Calculations on a N(O) center in Bi2 Ca1 Hf1 O6 (R3, no. 146) (9b site (0.01, 0.42, 0.78)) with r2SCAN with HSE06 band edges yield a transition level ε(3+/2+) measured from the VBM of 0.73 eV and a transition level ε(3+/2+) measured down from the CBM of 3.55 eV.
Calculations on P1 Rh2 (Fm3̄m, no. 225) with phonons alone in PBEsol, at 300 K, with spin-orbit coupling yield a resistivity due to phonon scattering at 300 K, calculated with spin-orbit interaction of 3.97 μΩ·cm and an electron MFP at 300 K, SOC included of 24.5 nm.
With r2SCAN, we obtain for a Bi(Si) center (next to 1 Rh, 1 Si and 7 Y) in Rh1 Si3 Y3 (P1̄, no. 2) (sublattice concentration 1/12) a lattice parameter a of 4.247 angstrom, a b of 5.737 angstrom, a c of 13.02 angstrom, an average of the 9 shortest interatomic distances from the doping site of 3.051 angstrom and a ΔV_atom/V_atom of 2.496 %.
Calculations on H1 In1 Sn1 Sr1 (P3m1, no. 156) with HSE06 yield an average volume per atom of 24.8 Å3/atom.
Calculations on SrLaTcN4 (P21/m) with r2SCAN yield a mean Bader charge on strontium atoms of 1.59 e, a mean Bader charge on lanthanum atoms of 1.94 e, a mean Bader charge on technetium atoms of 1.88 e and a mean Bader charge on nitrogen atoms of -1.35 e.
Calculations on melt-quenched amorphous Nb₂O₅-doped Ta₂O₅ (19 mol% Nb₂O₅) with r2SCAN with HSE06's shift (remark: a learned potential made the glass) yield a theoretical optical gap E_opt from Tauc extrapolation of 4.473 eV and an index of refraction at 633 nm of 2.129.
Calculations on Bi1 Te3 Y1 (R3̄m, no. 166) with r2SCAN+rVV10 yield an average volume per atom of 35.0 Å3/atom.
With r2SCAN, we obtain for Cu6 Ga1 Y2 (P3̄m1, no. 164) a CIE 1976 lightness of 85, a CIELAB a* of 0.00, a CIE 1976 b* coordinate of 11 and a C* of 11.